First-principles data

PBEsol predicts that triclinic Ni1 O4 W1 (P$\bar{1}$, #2) (remark: not the ground state; doubtful: it relaxed to a cell whose proportions differ from the given one's by over 8%) has a lowest optical phonon at the zone centre (negative if imaginary) of 97.51 cm⁻¹. r²SCAN predicts that orthorhombic Ba1 Br3 Cs1 (Pnma, #62) has a lowest optical phonon at the zone centre (negative if imaginary) of 18.19 cm⁻¹. MACE-MPA-0 (machine-learned potential) gives orthorhombic N1 Pt1 Ta3 (Pmmm, #47) a lowest optical phonon at the zone centre (negative if imaginary) of 51.09 cm⁻¹. r²SCAN predicts that tetragonal Li3 O4 Ta1 (I$\bar{4}$2m, #121) (on the lattice of Li3VO4) has a lowest optical phonon at the zone centre (negative if imaginary) of 253.9 cm⁻¹, a mean electronic relative permittivity of 3.058, a long-wavelength refractive index (mean over directions) of 1.749 and a birefringence (extraordinary less ordinary index) of -0.013. PBEsol gives Mg2Cd2HgTe5 (Imm2) a lowest optical phonon at the zone centre (negative if imaginary) of 22.55 cm⁻¹. LDA gives ZrRuAl2 (F-43m) a lowest optical phonon at the zone centre (negative if imaginary) of 163.2 cm⁻¹. PBEsol predicts that hexagonal Na1 O2 Y1 (P6$_3$/mmc, #194) (-1% uniaxial strain along [11-20]) has a lowest optical phonon at the zone centre (negative if imaginary) of 36.19 cm⁻¹, a mean electronic relative permittivity of 3.622 and a long-wavelength refractive index (mean over directions) of 1.903. GFN1-xTB (tight binding) gives trigonal ordered Sn$_{0.25}$Ge$_{0.625}$Si$_{0.125}$ (P3m1, #156) (+3% uniaxial strain along [0001]) a lowest optical phonon at the zone centre (negative if imaginary) of 31.75 cm⁻¹. LDA gives tetragonal ordered Cd$_{0.75}$Zn$_{0.25}$Se (I$\bar{4}$2m, #121) a lowest optical phonon at the zone centre (negative if imaginary) of 45.26 cm⁻¹. GAM gives rhombohedral ordered In$_{0.6}$Ga$_{0.4}$As$_{0.4}$P$_{0.6}$ (R3m, #160) a lowest optical phonon at the zone centre (negative if imaginary) of 38.07 cm⁻¹. PBEsol gives orthorhombic ordered Mg$_{0.5}$Hg$_{0.5}$S$_{0.75}$Se$_{0.25}$ (Cmm2, #35) a lowest optical phonon at the zone centre (negative if imaginary) of 17.58 cm⁻¹. PET-OMAD-S (machine-learned potential) gives rhombohedral Mg1 Pb3 Se5 Sn1 (R3m, #160) a lowest optical phonon at the zone centre (negative if imaginary) of 32.54 cm⁻¹.